First-principles data

At the PBE level, C15 ScIr2 shows a volume of the unit cell of 406.2 Å³, a number of atoms in the cell of 24 and a volume per atom of 16.93 Å³. At the r2SCAN+rVV10 level, tetragonal Bi1 Br6 In1 Rb2 [#87] shows a unit-cell volume (20 atoms) of 762.2 Å³ and a volume per atom of 38.11 Å³. At the r2SCAN level, cubic As3 In4 P1 [#215] shows a volume of the unit cell of 222.2 Å³ and a number of atoms in the cell of 8. At the MACE-MPA-0 (machine-learned potential) level, orthorhombic Ni4 Si4 V1 Zr2 [#44] shows a cell volume V (22 atoms) of 301.9 Å³. According to rVV10, PbCdPF [P4/nmm] has a conventional cell volume of 166.8 Å³ and a number of atoms in the cell of 8. At the RPBE level, hexagonal Cd5 Mg1 [#189] (remark: doubtful: it relaxed to a cell whose proportions differ from the given one's by over 8%) shows a unit-cell volume (Z = 1) of 133.6 Å³. At the PBEsol level, cubic Be6 Cd1 Hg1 Te8 [#216] shows a unit cell volume of 1598 Å³ and a number of atoms in the cell of 64. According to r2SCAN+rVV10, tetragonal Be2 I1 N1 [#113] has a unit cell volume of 145.0 Å³ and a number of formula units Z of 2. At the PBEsol level, orthorhombic Hf1 S4 Ti1 [#59] shows a conventional cell volume of 263.2 Å³ and a number of formula units Z of 2. At the r2SCAN+rVV10 level, rhombohedral Bi2 Ga1 Sn1 Te6 [#166] shows a cell volume V (hexagonal axes, 30 atoms) of 933.6 Å³. At the r2SCAN+D3(BJ) level, AtI3 [Cmc21] shows a unit cell volume (Z = 4) of 720.4 Å³ and a volume per atom of 45.02 Å³. At the PBEsol level, CoSbS [P21/c] shows a cell volume (12 atoms) of 197.8 Å³. At the revTPSS level, MnP-type rhodium germanide shows a unit cell volume of 117.7 Å³ and a number of formula units Z of 4. According to r2SCAN+rVV10, trigonal Se2 Te2 W1 Zr1 [#164] has a volume of the conventional unit cell of 150.8 Å³ and a number of atoms in the cell of 6. According to r2SCAN, AuCu3-type LuGa3 has a cell volume (4 atoms) of 72.16 Å³. According to PW91, Ba3Hf2TiO9 [P-3m1] has a cell volume (15 atoms) of 212.7 Å³.